1. Al3PdNb12 (space group Pmmm): r²SCAN formation energy -0.22 eV per atom
2. AlGa2N3 (space group Imm2): HSE formation energy -0.86 eV per atom
3. Al2Be3Si6O18 (space group P6/mcc): optB86b-vdW formation energy -2.95 eV per atom; vs observed: formation enthalpy -9007 kJ/mol, or -3.2188 eV/atom (beryl, 298 K)
4. ordered HgS0.25Se0.5Te0.25 (space group P-4m2): MACE-MPA-0+D3(BJ) (machine-learned potential) formation energy -0.16 eV per atom
5. GaPtO2 (space group R-3m): r²SCAN formation energy -1.40 eV per atom
6. PuPdCl6 (space group C2/m): r2SCAN+rVV10 formation energy -1.56 eV per atom
7. Fe2NbV3 (space group P4/mmm): SevenNet-0 (machine-learned potential) (remark: doubtful: it relaxed to a cell whose proportions differ from the given one's by over 8%) formation energy -0.11 eV per atom
8. Sn2In2Sr (space group I4/mmm): r²SCAN formation energy -0.32 eV per atom
9. GaGeSbSe (space group P3m1): r2SCAN+rVV10 formation energy -0.27 eV per atom
10. Y16Hf4N20Br (space group P-4), no spin: r²SCAN formation energy -1.75 eV per atom
11. In3Ni2Sr3 (space group C2/m): r²SCAN formation energy -0.38 eV per atom
12. CaPt(BO3)2 (space group R-3): r²SCAN formation energy -2.23 eV per atom
13. Al7Cu16Zr6 (space group Fm-3m): r²SCAN formation energy -0.39 eV per atom
14. NiPtCoSi3 (space group R3m): MS2 (remark: doubtful: it includes the strain energy of another functional's geometry) formation energy -0.22 eV per atom
15. ZrErSbO5 (space group Pbcn): r2SCAN+rVV10 formation energy -3.15 eV per atom
16. AlNiRuTi (space group F-43m): OFR2 formation energy -0.69 eV per atom